intermetallic MnFeCo$_2$ (P4/nmm) was studied in r2SCAN meta-GGA, where its magnetic moment equals 0.00 μB per formula unit.